According to r²SCAN+rVV10 with HSE06 band edges, a H interstitial defect (H_i) in Sr3P4 (Fdd2, no. 43) (remark: further charges may be stable) has a (+/-) defect level above the top of the valence band of 0.89 eV and a (+/-) defect level below the bottom of the conduction band of 0.61 eV.

At the HSE06 + SOC level, n-type carriers in La4NiO8 (Cmmm, no. 65) shows a highest power factor normalised by the relaxation time at 300 K of 9.4 ×10¹⁰ W/(m K² s), a highest power factor normalised by the relaxation time at 600 K of 14 ×10¹⁰ W/(m K² s) and a highest power factor normalised by the relaxation time at 900 K of 14 ×10¹⁰ W/(m K² s).

According to HISS, the (110) surface of TiMo8 (I4/mmm) (13.3 Å film) (remark: doubtful: it includes the strain energy of another functional's geometry) has a specific surface energy of 3.45 J m⁻².

According to r2SCAN, La3In2Ga3O12 (Ia-3d, no. 230) (at 300 kelvin) has a cubic anharmonic force as a percentage of the harmonic force at classical thermal displacements of 16, a % of heat-carrying phonon scattering from 4ph processes of 3 and a coherence contribution to lattice thermal conductivity in percent of 14.

At the r2SCAN level, FePd3 (Imm2, no. 44) shows a per-atom electron population of the occupied Fe(3d) states of 6.4, a barycentre of the filled part of the Fe 3d band referenced to the Fermi energy of -3.91 eV, a per-atom electron population of the occupied Pd(4d) states of 9.3 and a barycentre of the filled part of the Pd 4d band referenced to the Fermi energy of -2.92 eV.

At the r²SCAN+rVV10 with HSE06 band edges level, the O vacancy (V_O) in Sn2(SO4)3 (P-1, no. 2) (2i site at (0.32, 0.39, 0.86)) (remark: further charges may be stable; From another starting structure this defect rearranged the whole cell, so a lower form exists, its energies are upper limits, and its levels may be wrong) shows a (2+/0) defect level above the top of the valence band of 0.84 eV and a (2+/0) defect level below the bottom of the conduction band of 3.77 eV.

According to r²SCAN+U, MnCrO4 (Cmcm, no. 63) has an average net Bader charge per Mn atom of 1.69 e, an average net Bader charge per Cr atom of 2.19 e and an average net Bader charge per O atom of -0.97 e.

At the r²SCAN+rVV10 level, the InN(0001)A/Bi2Se3(0001) interface shows a work per unit area to separate the interface into two free surfaces of 0.96 J m⁻², a shortest film–substrate distance of 1.84 Å and an interfacial dipole of -0.61 eV.

At the r2SCAN level, La6RuRh2Pt (R3, no. 146) shows an interband ε2 at 0.5 eV of 47, an interband ε2 at 0.75 eV of 32, an interband ε2 at 1 eV of 31, an interband ε2 at 1.25 eV of 28, an interband ε2 at 1.5 eV of 24 and an interband ε2 at 2 eV of 18.

According to HSE06, Ca2LaAuTe4 (P2/m, no. 10) (remark: doubtful: it includes the strain energy of another functional's geometry) has an enthalpy of formation of -1.36 eV per atom.

According to Boltzmann equation in r²SCAN, with O's mass set to 70, Sr6ZrO8 (Fm-3m, no. 225) (temperature: 520, mass of: O, mass: 70.0) has a share of κ_lat due to interband phonon tunnelling at 520 K (r2SCAN, Boltzmann equation, mass substitution on one element) of 18.00 %, a four-phonon contribution to the total scattering rate of heat-carrying phonons at 520 K with one element's mass modified (BTE, r2SCAN) of 14.0 %, a phonon mean free path at 50% cumulative lattice thermal conductivity at 520 K (BTE, r2SCAN, one element's mass changed) of 9.2 nm, a lattice thermal conductivity along the a axis at 520 K from the Boltzmann transport equation in r2SCAN with the atomic mass of one element changed of 2.22 W/m·K, a r2SCAN lattice thermal conductivity κ_lat in the b direction at 520 K from the Boltzmann transport equation with one element's mass altered of 2.22 W/m·K and a c-axis lattice thermal conductivity at 520 K from the Boltzmann transport equation in r2SCAN with the atomic mass of one element altered of 2.22 W/m·K.

At the PBEsol level, MgTe (I4/m, no. 87) shows a K0 of 32 GPa.

At the r²SCAN+rVV10 level, (NO)F·3HF (R3, no. 146) shows a volume of 12.8 A^3/atom.

According to r2SCAN, YSc2Zn9 (R-3m, no. 166) has a N(EF) of 0.56 per eV per atom.

At the PET-OMat-S (machine-learned potential) level, WMo2S2Se2Te2 (P3m1) (P3m1 order with 4% unlike pairs) (remark: doubtful: it includes the strain energy of another functional's geometry) shows a relative energy taking the P3m1 atomic ordering with 0% unlike-species pairs as zero of -2.780 meV per atom.

At the r²SCAN+rVV10 level, Pm-3m ScAl3(100) on I-42m Cu2ZnSiTe4(001) shows a shortest film–substrate distance of 2.61 Å and an interfacial dipole of -0.14 eV.